DFT results

Compound  Symmetry  Functional  Result
Y<sub>5</sub>MgS<sub>6</sub>  No. 12  DFT (r2SCAN)  resistivity times mean free path along worst axis 28.0 ×10⁻¹⁶ Ω m²
La<sub>3</sub>Mg<sub>2</sub>Ag<sub>3</sub>In  No. 38  DFT (r2SCAN)  resistivity times mean free path along worst axis 27.4 ×10⁻¹⁶ Ω m²
Ca2LaIr  Pnma  DFT (r2SCAN)  resistivity times mean free path along worst axis 56.3 ×10⁻¹⁶ Ω m²
YFe<sub>4</sub>P<sub>2</sub>  No. 136  DFT (r2SCAN)  resistivity times mean free path along worst axis 28.2 ×10⁻¹⁶ Ω m²; spin polarisation of current 7 %
Ag<sub>12</sub>Au<sub>3</sub>Ga  No. 123  DFT (r2SCAN)  resistivity times mean free path along worst axis 11.6 ×10⁻¹⁶ Ω m²
TiNbAl<sub>6</sub>  No. 123  DFT (r2SCAN)  resistivity times mean free path along worst axis 33.4 ×10⁻¹⁶ Ω m²
LaMgIn<sub>2</sub>  No. 123  DFT (r2SCAN)  resistivity times mean free path along worst axis 19.7 ×10⁻¹⁶ Ω m²
SrIr<sub>4</sub>Sn<sub>6</sub>  No. 121  DFT (r2SCAN)  resistivity times mean free path along worst axis 91.7 ×10⁻¹⁶ Ω m²
PtAuZn2  Pmmm  DFT (r2SCAN)  resistivity times mean free path along worst axis 14.6 ×10⁻¹⁶ Ω m²
Pd<sub>5</sub>AuSn<sub>3</sub>  No. 193  DFT (r2SCAN)  resistivity times mean free path along worst axis 19.7 ×10⁻¹⁶ Ω m²
Sr<sub>2</sub>NiAuSn<sub>4</sub>  No. 38  DFT (r2SCAN)  resistivity times mean free path along worst axis 35.9 ×10⁻¹⁶ Ω m²
Ca<sub>2</sub>MnPt<sub>3</sub>  No. 166  DFT (r2SCAN)  resistivity times mean free path along worst axis 34.3 ×10⁻¹⁶ Ω m²
Sc<sub>4</sub>TiN<sub>5</sub>  No. 139  DFT (r2SCAN)  resistivity times mean free path along worst axis 43.3 ×10⁻¹⁶ Ω m²
Ni4Rh7Ir  P-1  DFT (r2SCAN)  resistivity times mean free path along worst axis 8.78 ×10⁻¹⁶ Ω m²; spin polarisation of current -25 %
Mg3PdAu4  P4/mmm  DFT (r2SCAN)  resistivity times mean free path along worst axis 12.6 ×10⁻¹⁶ Ω m²
BiMgNi<sub>2</sub>O<sub>6</sub>  No. 146  r²SCAN+U  resistivity times mean free path along worst axis 44.6 ×10⁻¹⁶ Ω m²; spin polarisation of current 100 %